Calculated properties

DFT-PBEsol predicts that K₂PtC₂ [P3̄m1] has a formation energy of 0.0 eV per atom.
r²SCAN+rVV10 gives Na₂CdS₂ [Ibam] a formation energy of -1.1 eV per atom.
DFT (LDA) predicts that RuCoSi₄ [R3̄m] (remark: doubtful: it includes the strain energy of another functional's geometry) has a formation energy of -0.4 eV per atom.
DFT-r2SCAN gives Lu4Cd3O9 [C2/m] a formation energy of -2.8 eV per atom.
DFT-r2SCAN predicts that AcNi₄Ge [P6̄m2] has a formation energy of -0.3 eV per atom.
DFT-PBEsol predicts that LiSbTe₂ [R3̄m] has a formation energy of -0.4 eV per atom.
DFT-r2SCAN gives U₃Co₂Ge₇ [Cmmm] a formation energy of -0.4 eV per atom.
DFT-r2SCAN gives K₂LiAlAs₂ [Ibam] a formation energy of -0.8 eV per atom.
DFT-r2SCAN gives PbO [Cmcm] a formation energy of -1.2 eV per atom. Experiment gives PbO (phase not stated) a formation enthalpy of -1.11 eV/atom (298 K).
DFT-r2SCAN gives Rb₂U₃O₈(IO₃)₄ [P1̄] a formation energy of -1.8 eV per atom.
DFT-r2SCAN gives Mg₂W₃O₈ [P6₃mc] a formation energy of -2.4 eV per atom.
DFT-r2SCAN predicts that UPt [Cmcm] has a formation energy of -0.8 eV per atom.
DFT-r2SCAN gives WMoB₂ [I4₁md] a formation energy of -0.5 eV per atom.
HSEsol predicts that stannite Cu₂CdSiTe₄ has a formation energy of -0.3 eV per atom.
DFT-PBE gives Tm2Pd3PtSn2 [R3m] a formation energy of -0.9 eV per atom.
DFT-PBEsol gives Ba₄Te₃S [Pm3̄m] a formation energy of -1.8 eV per atom.
DFT-r2SCAN gives CaSnF₆ [Fm3̄m] a formation energy of -3.3 eV per atom.
DFT-r2SCAN predicts that KCu₄SnSe₄ [P4/mmm] has a formation energy of -0.4 eV per atom.
DFT-r2SCAN predicts that WNb [Pm3̄m] has a formation energy of 0.0 eV per atom.
r²SCAN+rVV10 predicts that PdTeBr₂ [P1̄] has a formation energy of -0.4 eV per atom.
r²SCAN+U+rVV10 gives RbVWCl₆ [Cm] a formation energy of -1.5 eV per atom.
r²SCAN+D4 predicts that Au₂SO₄ [Ccce] has a formation energy of -0.7 eV per atom.
PET-OMat-S (machine-learned potential) predicts that NiPt₇Si₈ [Pm] has a formation energy of -0.6 eV per atom.
DFT-r2SCAN gives RaBa₃Ta₂O₉ [P3̄m1] a formation energy of -3.2 eV per atom.
WC predicts that Sr₂N [R3̄m] (remark: doubtful: it includes the strain energy of another functional's geometry) has a formation energy of -0.7 eV per atom.
DFT-PBE gives K2NaAlAs2 [Ibam] a formation energy of -0.6 eV per atom.
DFT-r2SCAN predicts that Sr2CrOsO6 [R-3] has a formation energy of -2.4 eV per atom.
DFT-r2SCAN gives Ni₃Zn₂Si [P3̄m1] a formation energy of -0.3 eV per atom.
r²SCAN+rVV10 predicts that IrSbTe [P2₁3] has a formation energy of -0.5 eV per atom.
MACE-MPA-0 (machine-learned potential) gives WMo₃N₄ [P6̄m2] a formation energy of -0.4 eV per atom.
r²SCAN+rVV10 predicts that TiMo₅Pt₂ [P4̄m2] (remark: doubtful: it includes the strain energy of another functional's geometry) has a formation energy of -0.2 eV per atom.
DFT (LDA) predicts that ZrIr₂Zn [Fm3̄m] has a formation energy of -0.6 eV per atom.